| Crystal | Space group | Method | Real part of the dielectric function at 633 nm | Imaginary part of the dielectric constant at a wavelength of 633 nm |
|---|---|---|---|---|
| trigonal CsKCd₂BiSb | P3m1, no. 156 | r²SCAN+rVV10 | 13 | 7.5 |
| orthorhombic Mg₂Ni₃Ge₂ | Pmma, no. 51 | DFT (r2SCAN) | -5.8 | 18 |
| monoclinic Pd₈In₂Bi | C2/m, no. 12 | DFT (r2SCAN) | -6.5 | 16 |
| hexagonal MoNi₃Pd₃ | P6₃/m, no. 176 | DFT (r2SCAN) | -10 | 37 |
| BaMgZn | P21/c | DFT (r2SCAN) | -9.2 | 12 |
| orthorhombic In₆GaBi₂ | Amm2, no. 38 | r²SCAN+rVV10 | -28 | 33 |
| orthorhombic YAuZn₂Al | Imm2, no. 44 | DFT (r2SCAN) | -6.4 | 11 |
| PdGeSb | P21/c | DFT (r2SCAN) | 7.6 | 37 |
| tetragonal ordered BaIn₀.₅Al₃.₅ | P-4m2, no. 115 | DFT (r2SCAN) | 3.1 | 33 |
| YCu4Zn | F-43m | DFT (r2SCAN) | -13 | 30 |
| tetragonal HoCoGa₅ | P4/mmm, no. 123 | DFT (r2SCAN) | 8.1 | 23 |
| monoclinic Pt₃Si₄ | C2/m, no. 12 | DFT (r2SCAN) | -3.4 | 13 |
| tetragonal MnCuAs | - | DFT (r2SCAN) | 10 | 26 |
| tetragonal ScPd₆Pt | P4/mmm, no. 123 | DFT (r2SCAN) | -0.97 | 22 |
| lautite (CuAsS) | Pnma | DFT (r2SCAN) | 13 | 6.8 |
| tetragonal YTaRh₂ | P4/mmm, no. 123 | DFT (r2SCAN) | 3.4 | 22 |